Computed values

Calculations on Ca₄Sb₂Te [I4̄2d, #122] with r2SCAN+rVV10 yield a cell volume (Z = 4) of 840.8 Å³.
Calculations on Al₈Te₃Se₃S₂ [Pm, #6] with PBE+D3(BJ) yield a cell volume V of 413.8 Å³ and a number of formula units Z of 1.
With r2SCAN+rVV10, we obtain for Cd₂Ga₂Te₅ [C2, #5] a cell volume (18 atoms) of 586.8 Å³.
Calculations on ZrNbSi₄ [F222, #22] with r2SCAN meta-GGA yield a conventional cell volume (Z = 4) of 372.0 Å³.
With r2SCAN+rVV10, we obtain for Mo2O2Br7Cl [P1] a volume of the conventional unit cell (12 atoms) of 306.8 Å³ and a volume per atom of 25.57 Å³.
Calculations on Nb3O7F [Cmmm] with r2SCAN meta-GGA yield a unit cell volume of 312.8 Å³, a number of formula units Z of 2 and a volume per atom of 14.22 Å³.
With PBE+D3, we obtain for zinc-blende MgSe [F4̄3m, #216] a unit cell volume of 212.1 Å³ and a number of formula units Z of 4.
Calculations on HoNi3Ga7 [R-3c] with GGA-PBE yield a volume of the unit cell (hexagonal axes) of 1041 Å³, a number of atoms in the cell of 66 and a volume per atom of 15.77 Å³.